melt-quenched amorphous Si–Al–O–N (24.1 at.% Si, 17.5 at.% Al, 26.3 at.% O and 32.1 at.% N) by r2SCAN+rVV10 (remark: a learned potential made the glass) → electronic dielectric constant 3.39, static dielectric constant 7.98
melt-quenched amorphous Si–Li–Y–O (22.5 at.% Si, 11.6 at.% Li, 6 at.% Y and 59.8 at.% O) by r2SCAN+rVV10 (remark: a learned potential made the glass) → electronic dielectric constant 2.60, static dielectric constant 7.63
melt-quenched amorphous GeSiSe (atomic ratio Ge:Si:Se = 26:5:69) by r2SCAN+rVV10 (remark: a learned potential made the glass) → electronic dielectric constant 5.97, static dielectric constant 8.12
melt-quenched amorphous GeSeS (atomic ratio Ge:Se:S = 13:57:30) by r2SCAN+rVV10 (remark: a learned potential made the glass) → electronic dielectric constant 5.89, static dielectric constant 7.21
melt-quenched amorphous Ta–Nb–La–O (18.5 at.% Ta, 7.1 at.% Nb, 4.2 at.% La and 70.2 at.% O) by r2SCAN+rVV10 (remark: a learned potential made the glass) → electronic dielectric constant 4.26, static dielectric constant 21.7
amorphous Al75Zr20Ti5 oxide by r2SCAN+rVV10 (remark: a learned potential made the glass) → electronic dielectric constant 3.35, static dielectric constant 11.3
melt-quenched amorphous Si–B–Al–O–N (21.5 at.% Si, 11.7 at.% B, 3.3 at.% Al, 59.7 at.% O and 3.8 at.% N) by r2SCAN+rVV10 (remark: a learned potential made the glass) → electronic dielectric constant 2.24, static dielectric constant 4.04
melt-quenched amorphous Ti–Nb–Lu–O (20.3 at.% Ti, 7.9 at.% Nb, 4.6 at.% Lu and 67.2 at.% O) by r2SCAN+rVV10 (remark: a learned potential made the glass) → electronic dielectric constant 5.06, static dielectric constant 25.2
melt-quenched amorphous Ta–Mg–O (20.9 at.% Ta, 13.4 at.% Mg and 65.7 at.% O) by r2SCAN+rVV10 (remark: a learned potential made the glass) → electronic dielectric constant 3.95, static dielectric constant 17.2
melt-quenched amorphous Sn–Ga–Zn–O (17.4 at.% Sn, 16.7 at.% Ga, 3 at.% Zn and 62.9 at.% O) by r2SCAN+rVV10 (remark: a learned potential made the glass) → electronic dielectric constant 4.01, static dielectric constant 13.9
melt-quenched amorphous Hf–Y–O (19.5 at.% Hf, 16.6 at.% Y and 63.9 at.% O) by r2SCAN+rVV10 (remark: a learned potential made the glass) → electronic dielectric constant 4.24, static dielectric constant 20.7
amorphous Si18Sb19Te63 (at.%) by r2SCAN+rVV10 (remark: a learned potential made the glass) → electronic dielectric constant 12.1, static dielectric constant 22.8
melt-quenched amorphous Ti–Bi–O (29.1 at.% Ti, 5.1 at.% Bi and 65.8 at.% O) by r2SCAN+rVV10 (remark: a learned potential made the glass) → electronic dielectric constant 5.70, static dielectric constant 39.2
melt-quenched amorphous Hf–Si–O–N (30.3 at.% Hf, 5.4 at.% Si, 50.2 at.% O and 14.1 at.% N) by r2SCAN+rVV10 (remark: a learned potential made the glass) → electronic dielectric constant 4.64, static dielectric constant 19.3
amorphous In91Mg9 oxide by r2SCAN+rVV10 (remark: a learned potential made the glass) → electronic dielectric constant 4.46, static dielectric constant 16.4
melt-quenched amorphous Hf–Ti–Si–O (25.7 at.% Hf, 4 at.% Ti, 3.7 at.% Si and 66.7 at.% O) by r2SCAN+rVV10 (remark: a learned potential made the glass) → electronic dielectric constant 4.28, static dielectric constant 19.2
melt-quenched amorphous GeS (atomic ratio Ge:S = 45:55) by r2SCAN+rVV10 (remark: a learned potential made the glass) → electronic dielectric constant 8.05, static dielectric constant 15.4
melt-quenched amorphous GeSbSeS (atomic ratio Ge:Sb:Se:S = 30:21:26:23) by r2SCAN+rVV10 (remark: a learned potential made the glass) → electronic dielectric constant 11.7, static dielectric constant 24.8